Calculated properties

* Ru2FeSn in Fm-3m: r²SCAN+SOC orbital moments (spins along a, Ru) 0.008 μB, orbital moments (spins along a, Fe) 0.055 μB
* a-Si–N–O (40 at.% Si, 40 at.% N and 20 at.% O), Mn dopant on a Si site (Mn_{Si}), arithmetic mean over sites: HSE06 (remark: this method failed its lab check in oxides; a learned potential made the glass) transition level above valence band (+1/0) 0.46 eV, transition level below conduction band (+1/0) 4.22 eV, transition level above valence band (0/-1) 1.52 eV, transition level below conduction band (0/-1) 3.16 eV, transition level above valence band (-1/-2) 3.25 eV, transition level below conduction band (-1/-2) 1.43 eV
* rhombohedral Mg2NiCr3S8 in R-3m, #166, for T = 300 K: r2SCAN (remark: metallic, and in good metals electrons carry most of the heat; the lattice part leaves out scattering by electrons, so may be too high) lattice thermal conductivity within one 100 nm grain (a) 4.3 W/(m K), lattice thermal conductivity within one 100 nm grain (b) 4.3 W/(m K), lattice thermal conductivity within one 100 nm grain (c) 3.0 W/(m K)
* trigonal CsHgNbCl6 in P312, #149: r²SCAN+rVV10 field gradient Vzz (Cs) 3.34 ×10²¹ V/m², field gradient's asymmetry (Cs) 0.00, quadrupole coupling size (Cs) 0.277 MHz, highest NQR line (Cs) 0.059 MHz, field gradient Vzz (Nb) 0.143 ×10²¹ V/m², field gradient's asymmetry (Nb) 0.00
* tetragonal Hf2ZrInC in P4/mmm, #123: r2SCAN interband ε2 (3 eV) 27, interband ε2 (5 eV) 9.5
* orthorhombic Am4Pd3Au in Pmm2, #25: r2SCAN (remark: One compound that might be among its lowest competing phases, Am10Pd21 (structure by analogy, space group C2/m, with 62 atoms in its primitive cell), went uncalculated, so the energy above the hull may be too low) energy above hull 0.0 meV/atom
* tetragonal Ga4AlAs5 in I-4m2, #119: r2SCAN hole mass (harmonic mean over directions) 0.151 m_e
* hexagonal NbWPt6 in P-6m2, #187: r2SCAN shear modulus 112 GPa, Young's modulus 296 GPa, Poisson ratio 0.33, density 19.4 g/cm³, hydrostatic bulk modulus 286 GPa, universal anisotropy index 0.27
* triclinic Sr12Al14O33 in P1, #1, neutral Al vacancy (V_{Al}): r2SCAN change of the net moment by a vacancy 1 μB
* trigonal HfNbSi2C4 in P3m1, #156: LAK formation energy -0.08 eV/atom
* monoclinic Mn2CrSe6 in C2/m, #12, for T = 300 K: r²SCAN+rVV10 median speed (heat carriers along the best direction) 1.9 km/s, median lifetime (heat carriers along the best direction) 20 ps
* orthorhombic YScNi2Al in Imm2, #44: r2SCAN elastic constant (C44) 20.7 GPa, elastic constant (C55) 37.4 GPa, elastic constant (C66) 62.7 GPa
* triclinic KPbPtBr6 in P1, #1: r²SCAN+rVV10 distance to the next valence band of its spin 0.69 eV
* hexagonal Sc3PtAl3Ge2 in P-62m, #189: r2SCAN colour CIELAB (L*) 77, colour CIELAB (a*) -3, colour CIELAB (b*) 2, colour CIELAB (C*) 4
* hexagonal TiPdGe in P-62m, #189, [0001] axis strained uniaxially by +0.8%: HSE12s density of states within about 0.2 eV of the Fermi level 0.228 states/eV per atom, energy relative to the unstrained cell 0.421 meV/atom, uniaxial stress, positive in tension 0.988 GPa
* orthorhombic TiTa5Mn6 in Cmmm, #65: r2SCAN states at Fermi level with spin-orbit coupling 0.33 per eV per atom, cohesive energy with spin-orbit coupling 5.28 eV/atom
* Heusler alloy Ru2TiGe: r2SCAN mean Bader basin volume (Ru) 16.6 Å³, mean Bader basin volume (Ti) 8.7 Å³, mean Bader basin volume (Ge) 13.1 Å³
* CaMgSb2, (100) film, about 9 Å thick ({100} on the underlying tetragonal axes), with Li for the outermost Mg: HSE06 (remark: doubtful: this k-mesh is coarse for a metal) work function 3.95 eV
* monoclinic Sc3TeSe in P2_1/m, #11: r2SCAN nearest neighbours (Sc–Se) 2.69 Å, nearest neighbours (Sc–Te) 2.95 Å
* cubic CeAu2In in Fm-3m, #225: r2SCAN mean Bader basin volume (Ce) 19.4 Å³, mean Bader basin volume (Au) 25.1 Å³, mean Bader basin volume (In) 20.6 Å³
* Pd2Fe7 in P-31m: r2SCAN net magnetic moment 2.36 μB/atom
* wurtzite AlN in P63mc, temperature: 300: HSE06 lattice thermal conductivity in its best direction at 300 K by the Boltzmann equation in HSE06 343.50 W/(m K), mean lattice thermal conductivity with one isotope of each element at 300 K by the Boltzmann equation in HSE06 333.32 W/(m K), share of the heat-carrying phonons' scattering that is by four-phonon collisions at 300 K by the Boltzmann equation in HSE06 2.1 %, free path beyond which half of the heat is carried at 300 K by the Boltzmann equation in HSE06 259.9 nm, lattice thermal conductivity along a at 300 K by the Boltzmann equation in HSE06 343.50 W/(m K), lattice thermal conductivity along b at 300 K by the Boltzmann equation in HSE06 343.50 W/(m K); vs experimental value: thermal conductivity = 2.85 W/(cm K) (2H)
* diamond (C), pair made of interstitial C and a S substitutional (C_{i}–S_{C}): HSE06 (remark: the host may rearrange around S_C–C_i(0)) transition level above valence band (+1/0) 0.89 eV, transition level below conduction band (+1/0) 4.41 eV
* zinc-blende InP in F-43m, Cd on In's site: DD-RSH-CAM transition level above valence band (0/-1) 0.04 eV, transition level below conduction band (0/-1) 1.41 eV; vs experimental value: InP (F-43m): defect level above the valence band = 0.057 eV (for Cd, acceptor), defect level above the valence band = 56 meV (for Cd, acceptor)